Simulation summary

When famatinite InGa$_{3}$As$_{4}$ is calculated with r2SCAN+rVV10, the bulk modulus is 71 GPa. When Sr2NpVO6 in P21/c is calculated with r2SCAN meta-GGA, the shear modulus is 65.1 GPa, the Young's modulus is 171 GPa, the Poisson ratio is 0.31, the density is 6.86 g/cm³, the hydrostatic bulk modulus is 150 GPa and the universal anisotropy index is 0.05. When SiO$_{2}$ (silicon dioxide) in #182 (-2.4% uniaxial strain along [11-20], other dimensions held) is calculated with Vashishta (force field) (remark: doubtful: the cells may differ in a second way, such as a distortion that only some of them made, so their differences needn't come from the stated change), the energy relative to the unstrained cell is 0.652 meV/atom and the uniaxial stress, positive in tension is -1.068 GPa. When the iron germanide Fe$_{2}$Ge$_{3}$ in #116 is calculated with r2SCAN meta-GGA, the calculated widest gap near the Fermi level is 0.285 eV and the calculated gap between filled and empty levels is 0.285 eV. When conduction-band electrons in tetragonal CsAgCl$_{2}$ is calculated with r2SCAN + spin-orbit coupling, the Seebeck coefficient at 300 K (doping 1e+18 per cm³) is -366 μV/K, the Seebeck coefficient at 300 K (doping 1e+19 per cm³) is -179 μV/K and the Seebeck coefficient at 300 K (doping 1e+20 per cm³) is -52 μV/K. We ran r2SCAN+rVV10 on the vanadium telluride VTe$_{3}$ in #63 and found that its mean Bader charge (V) is 1.10 e and its mean Bader charge (Te) is -0.37 e. We ran r2SCAN meta-GGA on the Cu-Al compound CuAl in #51 and found that its electrons per atom (filled shells, Cu 3d) is 9.7, its band centre from the Fermi level (filled shells, Cu 3d) is -4.40 eV, its electrons per atom (filled shells, Al 3p) is 2.6 and its band centre from the Fermi level (filled shells, Al 3p) is -4.78 eV. When Zn0.625Cd0.375S0.5625Se0.4375/AlAs0.9375P0.0625 on GaAs(110) is calculated with HSE06 + spin-orbit coupling (remark: this method failed a lab check: barrier for electrons), the electron barrier from the first layer into the second is 0.454 eV. We ran r2SCAN+D3(BJ) on Li2B in R-3m and found that its energy of formation is -0.12 eV per atom. We ran r2SCAN+rVV10 on amorphous ZnO–In$_{2}$O$_{3}$–Ga$_{2}$O$_{3}$ (65.8 mol% ZnO, 23.5 mol% In$_{2}$O$_{3}$, 10.7 mol% Ga$_{2}$O$_{3}$) (remark: a learned potential made the glass) and found that its Cahill-Pohl minimum thermal conductivity at 300 K is 0.93 W/(m K), its Cahill-Pohl minimum thermal conductivity at high temperature is 1.0 W/(m K), its longitudinal speed of sound is 5.03 km/s and its transverse speed of sound is 2.49 km/s. We ran r2SCAN meta-GGA on the 193Ir Mössbauer effect in Zr-Co-Ir-Ga compound Zr$_{3}$Co$_{2}$IrGa$_{3}$ in #189 and found that its isomer shift against Ir metal (Ir) is 0.63 mm/s. We ran r2SCAN meta-GGA on the Rh-V-Sn compound Rh$_{2}$VSn in #139 and found that its electrons per atom (filled shells, Sn 5p) is 2.8 and its band centre from the Fermi level (filled shells, Sn 5p) is -4.05 eV.